Simulation summary

When trigonal Mo3Te2S4 (P3m1) is calculated with r2SCAN+rVV10 (remark: has imaginary modes; may be too low, without LO-TO splitting), the highest phonon frequency ω_max is 453 1/cm.
When P-4m2 Ga2AsP(112) [zincblende (110)] on P-4m2 Si3Ge(112) [diamond structure (110)] is calculated with r2SCAN+rVV10, the interface separation work (W_sep) is 2.57 J m-2, the minimum atom–atom separation across the interface is 2.29 angstrom and the interfacial dipole shift is -0.17 eV.
When oxygen incorporated on the phosphorus sublattice (O_P) in monoclinic ordered CdSnSb0.5P1.5 (C2) (site 2b at 0 0.77 0.5, in the growth that favours it most) is calculated with r2SCAN+rVV10 with HSE06 band edges (remark: further charges may be stable), the defect formation energy with E_F halfway between the VBM and CBM is 1.72 eV.
When rhombohedral Nb6Re (R-3) is calculated with PET-OMAD-S (machine-learned potential), the ΔH_f is -0.07 eV/atom.
We ran LDA on orthorhombic Y4AsP2Te (Cmmm) (on the lattice of Sc4AsP2Te) and found that its mean density of states in a window of roughly ±0.2 eV centred on E_F is 0.190 states/eV per atom.
When rhombohedral K3NpPu3Se8 (R-3m) is calculated with HSE06, the calculated lowest direct bandgap is 1.93 eV.
We ran r2SCAN+rVV10 on tetragonal ordered Mg0.5Hg0.25Zn0.25Se (I-42m) and found that its cell volume per atom is 25.7 Å³ per atom.
When Ga2Al2As3Sb (C2) (-1% biaxial strain in the (001) plane) is calculated with PET-OMAD-S+D3(BJ) (machine-learned potential), the E(ε) − E(0) is 1.748 meV/atom and the mean biaxial stress (tension positive) is -1.191 GPa.
We ran PBEsol on rhombohedral SbGaCl6 (R-3) and found that its ε(0) is 45.7.
When trigonal Na3F2Cl (P-3m1) is calculated with WC, the cell volume per atom is 15.6 Å³ per atom.
When tetragonal Y3Cu2Al (P4/mmm) is calculated with r2SCAN, the mean Bader atomic volume of yttrium is 17.0 Å^3, the mean Bader atomic volume of copper is 25.1 Å^3 and the mean Bader atomic volume of aluminum is 29.0 Å^3.
When Y5GaS4 (I4/m) is calculated with r2SCAN, the occupation n_4d per Y atom is 2.1, the occupation n_4s per Ga atom is 1.2, the gallium 4s band centre (filled states only, Fermi level at zero) is -6.33 eV, the occupation n_4p per Ga atom is 2.5, the gallium 4p band centre (filled states only, Fermi level at zero) is -1.38 eV and the occupation n_3p per S atom is 4.7.
When monoclinic BaCuBiSe3(010) (P2_1/m) (10.4 Å film) is calculated with N12, the surface ionization potential is 3.91 eV.
When monoclinic Sr2YRhO6(10-1) (P2_1/c) (O termination above O and O) is calculated with r2SCAN, the outward displacement of the outermost O atoms relative to the slab centre is -0.37 angstrom.
When ZrCuSiAs-type LaZnAsO is calculated with r2SCAN, the unsigned quadrupole coupling constant (QCC) of Zn is 2.22 MHz, the highest nuclear quadrupole resonance frequency of zinc is 0.665 MHz, the V_zz(As) is -0.64 ×10²¹ V/m², the arsenic electric field gradient (EFG) asymmetry parameter is 0.00, the unsigned quadrupole coupling constant (QCC) of As is 4.78 MHz and the highest nuclear quadrupole resonance frequency of arsenic is 2.39 MHz.
When orthorhombic ordered GeSe0.25Te0.75 (Cmmm) is calculated with PBEsol, the cell volume per atom is 24.7 Å³ per atom.
When a K(110)/Sr-terminated orthorhombic perovskite-structured SrHfO3(101) stack is calculated with r2SCAN+rVV10, the interfacial separation is 2.68 angstrom.
When amorphous Si0.55Y0.45O1.474N0.201 is calculated with r2SCAN (remark: a learned potential made the glass), the energy of formation (E_form) is -3.074 eV/atom.
When cubic TiIrPdCu (F-43m) is calculated with HSE06, the min. optical phonon freq. at Γ (imag. as negative) is 153.3 1/cm.
When rhombohedral ordered In1.5Al0.5O3 (R-3) is calculated with PBEsol, with HSE06's band energies, the hole momentum relaxation time is 6 fs, the hole mobility parallel to the c axis of a uniaxial crystal is 3 cm² V⁻¹ s⁻¹, the μ_h (best axis, full matrix elements) is 3 cm² V⁻¹ s⁻¹, the abs(S) at n_h = 10¹⁸ cm⁻³ (same model) is 730 uV/K, the m*_DOS,h (HSE06 bands) is 11.70 mₑ and the in-plane (basal) mobility of electrons in a uniaxial crystal is 400 cm² V⁻¹ s⁻¹.
We ran PBEsol on the (001) surface of Ca4Cu3Ga (Amm2) and found that its surface energy γ is 0.54 J m-2.
We ran r2SCAN+rVV10 on triclinic GaS2(11-1) (P-1) (S termination above Ga) and found that its outward displacement of the outermost S atoms relative to the slab centre is 0.40 angstrom.
When orthorhombic BaMnAl4 (Pmma) is calculated with r2SCAN, the mean net atomic charge of Ba from Bader analysis is 1.12 e, the mean net atomic charge of Mn from Bader analysis is -2.37 e and the mean net atomic charge of Al from Bader analysis is 0.31 e.
When n-type conduction in tetragonal CuSnSeF (P4/nmm) is calculated with HSE06 + SOC, the S (300 K, doping 1e+18 cm⁻³) is -475 uV/K, the S (300 K, doping 1e+19 cm⁻³) is -280 uV/K, the S (300 K, doping 1e+20 cm⁻³) is -116 uV/K and the S (300 K, doping 1e+21 cm⁻³) is -41 uV/K.